Simulation summary

crystal, symmetry, case, functional, remark, result, measured
AlSiP, P3m1, -, r²SCAN, -, isochoric heat capacity (50 K) 7.5 J/(mol K); isochoric heat capacity (100 K) 23.7 J/(mol K); isochoric heat capacity (200 K) 48.9 J/(mol K); isochoric heat capacity (298 K) 60.6 J/(mol K); isochoric heat capacity (600 K) 70.8 J/(mol K); isochoric heat capacity (1000 K) 73.2 J/(mol K), -
La4Ti9Si4O30, C2/m, -, r²SCAN+U, -, energy above hull 0.0 meV/atom; states at Fermi level 0.04 per eV per atom; unenhanced Sommerfeld coefficient 4.7 mJ/(mol K²); density 4.72 g/cm³, -
As2LaNi2Sc, P-3m1, -, r²SCAN, -, energy above hull 47 meV/atom; cohesive energy 4.95 eV/atom; states at Fermi level 0.28 per eV per atom; unenhanced Sommerfeld coefficient 3.90 mJ/(mol K²); density 6.95 g/cm³, -
In3Ga8Al3, Immm, -, r²SCAN, -, energy above hull 78 meV/atom; cohesive energy 2.83 eV/atom; states at Fermi level 0.33 per eV per atom; unenhanced Sommerfeld coefficient 10.9 mJ/(mol K²); density 5.96 g/cm³, -
Hf2Se4Te2V, Cm, -, PBEsol+DMFT, -, electronic heat capacity coefficient γ 47.061 mJ/(mol K²), -
Ru3Pt, Imm2, on the lattice of Ru3Ni, PBEsol+DMFT, -, electronic heat capacity coefficient γ 10.464 mJ/(mol K²), -
a-Co90P10, -, -, r²SCAN, a learned potential made the glass; some cells are partly ordered, vibrational entropy at 300 K 3.50 k_B per atom; zero-point energy 38.0 meV/atom, -
HfNi15Zn4, P4/mmm, -, r²SCAN, -, energy above hull 23 meV/atom; cohesive energy 4.28 eV/atom; states at Fermi level 0.61 per eV per atom; unenhanced Sommerfeld coefficient 28.6 mJ/(mol K²); density 9.66 g/cm³; formation energy with spin-orbit coupling -0.179 eV/atom, -
La5Si4, P4_12_12, -, r²SCAN, -, energy above hull 6 meV/atom; cohesive energy 5.03 eV/atom; states at Fermi level 0.71 per eV per atom; unenhanced Sommerfeld coefficient 14.94 mJ/(mol K²); density 5.25 g/cm³, density 5.372 g/cm³ (X-ray)
S6Sb3Y, P2_1/m, -, r²SCAN+rVV10, -, vibrational entropy (50 K) 46 J/(mol K); vibrational entropy (100 K) 121 J/(mol K); vibrational entropy (200 K) 248 J/(mol K); vibrational entropy (298 K) 336 J/(mol K); vibrational entropy (600 K) 504 J/(mol K); vibrational entropy (1000 K) 630 J/(mol K), -
Ga5Zn6, C2/m, -, r²SCAN, -, energy above hull 101 meV/atom; cohesive energy 1.99 eV/atom; states at Fermi level 0.28 per eV per atom; unenhanced Sommerfeld coefficient 7.4 mJ/(mol K²); density 6.75 g/cm³, -
La4O7Rh, C2/m, -, r²SCAN, -, vibrational entropy (50 K) 28 J/(mol K); vibrational entropy (100 K) 90 J/(mol K); vibrational entropy (200 K) 211 J/(mol K); vibrational entropy (298 K) 306 J/(mol K); vibrational entropy (600 K) 497 J/(mol K); vibrational entropy (1000 K) 646 J/(mol K), -